DFT results

Task: estimate the MACE-MPA-0 (machine-learned potential) result for tetragonal AsBaRu (P4/nmm, No. 129).
Answer: unit cell volume 173.4 Å³ and number of atoms in the cell 6

Q: What does HISS give for monoclinic Cu₂In₂S₃Te (C2, No. 5)?
A: The volume of the unit cell is 372.2 Å³ and the number of formula units Z is 2.

Q: What does r²SCAN give for GdCu5 (P6/mmm)?
A: The unit cell volume is 88.08 Å³ and the number of atoms in the cell is 6.

Q: What does GGA-PBEsol give for Ru4IrRh3Co6 (Pm)?
A: The volume of the conventional unit cell is 173.9 Å³ and the number of atoms in the cell is 14.

Q: What does r²SCAN give for WGe2 (I4/mmm)?
A: The volume of the conventional unit cell is 90.39 Å³ and the number of formula units Z is 2.

Q: What does r2SCAN+rVV10 give for orthorhombic LaRhS₃ (Pnma, No. 62)?
A: The volume of the conventional unit cell (20 atoms) is 386.8 Å³.

Task: estimate the LDA result for In4Se3S (P3m1).
Answer: volume of the conventional unit cell 220.9 Å³ and number of formula units Z 1

Q: What does PET-OMat-S (machine-learned potential) give for rhombohedral potassium metal (R3̄m, No. 166)?
A: The unit cell volume (hexagonal axes) is 661.5 Å³ and the number of atoms in the cell is 9.

Task: estimate the r2SCAN+rVV10 result for PbCdBr3 (P-3m1).
Answer: cell volume (Z = 2) 336.2 Å³

Q: What does r2SCAN+D3(BJ) give for FeOCl-type hafnium nitride chloride (remark: doubtful: two programs disagree under rev-vdW-DF2)?
A: The volume of the unit cell (Z = 2) is 114.2 Å³ and the volume per atom is 19.03 Å³.

Task: estimate the PET-OMat-S (machine-learned potential) result for α-NiS (P63/mmc).
Answer: unit cell volume 53.32 Å³ and number of formula units Z 2

Task: estimate the r²SCAN result for rhombohedral BaGaSrZn (R3m, No. 160).
Answer: unit-cell volume (hexagonal axes, Z = 3) 447.6 Å³